Calculated properties

| Crystal | Space group | Theory | Remark | Result |
|---|---|---|---|---|
| MnNiF6 | No. 148 | HSE | - | total magnetization 5.00 μB per formula unit |
| NbV3O8 | No. 5 | r2SCAN+U | - | total spin moment per formula unit 4.00 μB |
| Cr4HfSe8 | No. 164 | GGA-PBEsol | another spin order may be lower | net magnetic moment 11.04 μB/formula unit |
| TaV4CoGa4 | No. 83 | r²SCAN | - | magnetic moment 0.00 μB/formula unit |